First-principles data

Task: estimate the DFT (r2SCAN) result for Ca2Zn6Ga in P-3m1.
Answer: average volume of calcium atoms by Bader partitioning 14.2 Å³, average volume of zinc atoms by Bader partitioning 18.8 Å³ and average volume of gallium atoms by Bader partitioning 23.5 Å³